formula	space group	system	theory	remark	result
Cr1 Li4 Nb1 O12 Te2	P1	-	r²SCAN shifted to the HSE06 gap	-	RI (long-wavelength limit) 2.03; ε∞ 4.12; n(589 nm) 2.08; long-wavelength birefringence 0.031; birefringence Δn at 589 nm 0.039; Abbe number Vd 25
Be1 Mn1(110) surface	Pm-3m	-	r2SCAN	-	γ_surf 2.5 J m⁻²
Co7 Na4 O24 P6	Cm	-	r²SCAN+U	-	computed bandgap energy 3.0 eV
Ba1 Ge4 Pd4	I4/m	-	r2SCAN	-	real part ε1 of the complex permittivity for 633 nm light -9.9; ε″(633 nm) 24
Si3N4(10-10) [P31c] covered by Hf3AlN(010) [Cmcm]	-	-	r²SCAN+rVV10 with HSE06 band edges	this method failed a lab check: a barrier's change between two metals on one substrate	barrier height ΦBn 3.80 eV; barrier height ΦBp 2.34 eV
Co3 Ga16 Tb4	P4/mmm	-	r2SCAN	-	rigidity modulus 67.0 GPa; elastic modulus (E) 164 GPa; Poisson ratio 0.22; crystal density 8.13 g/cm³; incompressibility K 97.9 GPa; universal anisotropy index A^U 0.10
amorphous (Al2O3)0.212(TiO2)0.085(TeO2)0.703	-	-	r²SCAN+rVV10	a learned potential made the glass	volumetric mass density 4.74 g/cm³
delta′-Ti2N	-	-	r2SCAN	-	stiffness matrix element C11 401 GPa; stiffness matrix element C12 135 GPa; stiffness matrix element C13 92.0 GPa; stiffness matrix element C33 316 GPa; stiffness matrix element C44 122 GPa; stiffness matrix element C66 76.3 GPa
Al1 Pt2(100) surface	Pnma	10.8 Å thick film	r2SCAN	-	avg. NN distance rNN 2.559 angstrom; vertical distance between the film's topmost and bottommost nuclei 10.02 angstrom; minimum nearest-neighbour distance 2.510 angstrom
Rb1 S4 Sr1 V1	P21/m	-	r²SCAN+rVV10	-	hole effective mass along b 0.54 m_0; hole effective mass at 5° from the a axis 2.9 m_0; mh at 5° to the (001) plane normal 30 m_0
CaNbF7	P21/m	-	r2SCAN	-	specific heat cv at 298 K 0.690 kJ/(kg K)
Co2Mn3SiO10(OH)2	P2/m	-	r²SCAN+rVV10	-	E_f -1.9 eV per atom
Cr2 Ge1 K2 Se6	C2/m	-	r²SCAN+rVV10	-	VB1–VB2 splitting in the spin channel of the VBM 0.00 eV
Cs3Pb2NpS6	C2/m	-	r²SCAN+rVV10 shifted to the HSE06 gap	-	computed optical absorption onset relative to Eg 0.18 eV; direct absorption onset at α = 10 μm⁻¹ 2.39 eV; direct contribution to the absorption coefficient at 589 nm 5.4 per μm; maximum theoretical PV efficiency for a 0.5-micrometer-thick absorber (direct absorption only) 25.6 %
Bi3 Mn1 Se6	P21/m	-	r²SCAN+rVV10	-	magnetization M 0.4 μ_B/atom
In2 Ni5 Pd1	I4/mmm	-	PBEsol	-	elastic stiffness c13 150.4 GPa; elastic stiffness c33 218.3 GPa; elastic stiffness c44 102.7 GPa; maximum local spin moment 0.296 Bohr magnetons; νH 0.326; longitudinal sound speed in the polycrystalline material 5.190 km/s
CoAl3	Cmcm	-	r2SCAN	-	magnetization M 0.0 μ_B/atom
α-AgAlO2	-	vacancy on the oxygen sublattice	r²SCAN with HSE06 band edges	further charges may be stable	emission bandwidth at 300 K for hole capture by a center of charge 0 0.41 eV
Ir3 Sc2 Y1	P4/mmm	-	r2SCAN	-	rigidity modulus 63.3 GPa; elastic modulus (E) 168 GPa; Poisson ratio 0.33; crystal density 11.8 g/cm³; incompressibility K 163 GPa; universal anisotropy index A^U 0.49
As3 Co2 Pd4	Amm2	-	r2SCAN	-	volume-specific absorption cross-section σ_abs/V of a small sphere in H₂O (400–700 nm) 15 μm²/μm³; volume-specific absorption cross-section σ_abs/V of a small sphere in H₂O (700–1350 nm) 4.7 μm²/μm³
AgMnCl4	C2/c	-	HSE06	-	computed Eg (monolayer) 1.47 eV
Ruddlesden-Popper SrLa2Al2O7	I4/mmm	Al on La's site, in the growth that favours it most	r²SCAN with HSE06 band edges	-	formation energy (charge +1, Fermi level at VBM) 1.78 eV; formation energy (charge 0, Fermi level at VBM) 2.68 eV; formation energy (charge -1, Fermi level at VBM) 7.23 eV; formation energy (charge -2, Fermi level at VBM) 12.22 eV
Ir1 Mo1 Si1 V1	F-43m	-	r2SCAN	-	stiffness matrix element C11 449 GPa; stiffness matrix element C12 185 GPa; stiffness matrix element C44 98.7 GPa
Fe1 Ge2 Hf1 Zr1	C2/m	-	r2SCAN	-	Hf-5d N(EF) per eV per Hf atom 0.44; Zr-4d N(EF) per eV per Zr atom 0.59; Fe-3d N(EF) per eV per Fe atom 0.72; Ge-4s N(EF) per eV per Ge atom 0.008; Ge-4p N(EF) per eV per Ge atom 0.092